DFT results

## Ag2AsS2 (space group C2/m)
DFT-r2SCAN results
vibrational entropy (50 K): 43.0 J/(mol K)
vibrational entropy (100 K): 90.0 J/(mol K)
vibrational entropy (200 K): 158.0 J/(mol K)
vibrational entropy (298 K): 203.0 J/(mol K)
vibrational entropy (600 K): 287.5 J/(mol K)
vibrational entropy (1000 K): 350.5 J/(mol K)

## double perovskite OsMgSr₂O₆
r2SCAN, harmonic, at constant volume results
harmonic heat capacity at 298 K by r2SCAN: 199 J/(mol K)

## Ga₄Pd₃La₂Ge (space group P-4m2)
DFT-r2SCAN results
energy above hull: 47 meV/atom
cohesive energy: 4.35 eV/atom
states at Fermi level: 0.56 per eV per atom
unenhanced Sommerfeld coefficient: 13.1 mJ/(mol K²)
density: 7.97 g/cm³

## RhNbSb (space group F-43m)
PET-OMAD-S (machine-learned potential) results
lowest optical phonon at the zone centre (negative if imaginary): 173.3 cm⁻¹
mean linear thermal expansion coefficient at 300 K: 17.85 10⁻⁶/K
mean Grüneisen parameter at 300 K: 3.526
heat capacity at constant pressure at 300 K: 75.48 J/(mol K)
entropy at 298.15 K: 109.62 J/(mol K)

## RhCu5 (space group Cmmm)
DFT-r2SCAN results
energy above hull: 14 meV/atom
cohesive energy: 4.14 eV/atom
states at Fermi level: 0.43 per eV per atom
unenhanced Sommerfeld coefficient: 6.12 mJ/(mol K²)
density: 9.78 g/cm³

## magnesium silicide (Mg2Si) (space group P4/nmm)
DFT-r2SCAN results
energy above hull: 128 meV/atom
cohesive energy: 2.77 eV/atom
states at Fermi level: 0.28 per eV per atom
unenhanced Sommerfeld coefficient: 1.95 mJ/(mol K²)
density: 2.13 g/cm³
lab value: Mg2Si (fluorite, Fm-3m): density 1.94 g/cm³ (293 K)

## AlNi₈Ge₂ (space group Immm)
DFT-r2SCAN results
energy above hull: 48 meV/atom
cohesive energy: 4.69 eV/atom
states at Fermi level: 0.51 per eV per atom
unenhanced Sommerfeld coefficient: 13.1 mJ/(mol K²)
density: 8.39 g/cm³

## AlBaH₅ (space group Pna2₁)
DFT-r2SCAN results
vibrational entropy (50 K): 11.9 J/(mol K)
vibrational entropy (100 K): 30.8 J/(mol K)
vibrational entropy (200 K): 63.0 J/(mol K)
vibrational entropy (298 K): 89.6 J/(mol K)
vibrational entropy (600 K): 161.7 J/(mol K)
vibrational entropy (1000 K): 233.8 J/(mol K)

## Ga₂BaTe₂Se₂ (space group Cccm)
r2SCAN+rVV10 results
vibrational entropy (50 K): 53.2 J/(mol K)
vibrational entropy (100 K): 126.7 J/(mol K)
vibrational entropy (200 K): 228.9 J/(mol K)
vibrational entropy (298 K): 294.0 J/(mol K)
vibrational entropy (600 K): 413.7 J/(mol K)
vibrational entropy (1000 K): 502.6 J/(mol K)

## Ni₄CaP₂ (space group R-3m)
DFT-r2SCAN results
energy above hull: 72 meV/atom
cohesive energy: 4.59 eV/atom
states at Fermi level: 0.57 per eV per atom
unenhanced Sommerfeld coefficient: 9.31 mJ/(mol K²)
density: 5.88 g/cm³

## HfZr2NbN4 (space group I4/mmm)
PBEsol+DMFT results
electronic heat capacity coefficient γ: 7.728 mJ/(mol K²)

## Pt₃PdSi₂ (space group Pmc2₁)
DFT-r2SCAN results
energy above hull: 54 meV/atom
cohesive energy: 5.78 eV/atom
states at Fermi level: 0.16 per eV per atom
unenhanced Sommerfeld coefficient: 2.28 mJ/(mol K²)
density: 14.2 g/cm³
formation energy with spin-orbit coupling: -0.671 eV/atom

## Ni₉S₁₀ (space group P-1)
DFT-r2SCAN results
energy above hull: 39 meV/atom
cohesive energy: 4.21 eV/atom
states at Fermi level: 0.40 per eV per atom
unenhanced Sommerfeld coefficient: 17.9 mJ/(mol K²)
density: 5.18 g/cm³

## In₃RhBa (space group Pnma)
DFT-r2SCAN results
energy above hull: 57 meV/atom
cohesive energy: 3.48 eV/atom
states at Fermi level: 0.54 per eV per atom
unenhanced Sommerfeld coefficient: 6.35 mJ/(mol K²)
density: 7.51 g/cm³

## NiPd₂IrSi₄ (space group Pm)
PBEsol+DMFT results
electronic heat capacity coefficient γ: 4.760 mJ/(mol K²)

## Fe₁₇La₂C₂ (space group C2/m)
DFT-r2SCAN results
energy above hull: 97 meV/atom
cohesive energy: 4.83 eV/atom
states at Fermi level: 0.53 per eV per atom
unenhanced Sommerfeld coefficient: 26.2 mJ/(mol K²)
density: 7.37 g/cm³